DFT results

| crystal | symmetry | method | result |
|---|---|---|---|
| Al2Cu2Se3S | C2 | r2SCAN | unit cell volume 331.9 Å³; number of atoms in the cell 16 |
| trirutile-type Bi2MgO6 | - | SevenNet-l3i5 (machine-learned potential) | unit cell volume (18 atoms) 241.4 Å³; volume per atom 13.41 Å³ |
| ZnRb4P2 | R-3m | r2SCAN | unit cell volume (hexagonal axes, Z = 3) 807.1 Å³ |
| CuAg2O2 | Immm | r²SCAN+U | unit cell volume (10 atoms) 129.3 Å³ |
| AlGa3As2Sb2 | Pmm2 | MACE-MPA-0+D3(BJ) (machine-learned potential) | unit cell volume 204.9 Å³; number of atoms in the cell 8 |
| KB2AsO6 | R-3 | HSE06 | cell volume V (hexagonal axes, 30 atoms) 348.1 Å³ |
| TiSiO4 | Cmmm | PBEsol | cell volume 109.4 Å³; number of formula units Z 2 |
| beta-Si3N4 | P6_3/m | PBE | volume of the unit cell 150.1 Å³; number of formula units Z 2 |
| Mo2NbN3 | P-3m1 | LDA | unit cell volume 119.4 Å³; number of atoms in the cell 12 |
| Cd3MgTe4 | P-43m | r2SCAN | volume of the conventional unit cell (8 atoms) 279.3 Å³ |
| Au5PdBa12 | C2/m | r²SCAN+rVV10 | unit-cell volume 1707 Å³; number of atoms in the cell 36 |
| InBN2 | P3m1 | LDA | cell volume 80.92 Å³; number of atoms in the cell 8 |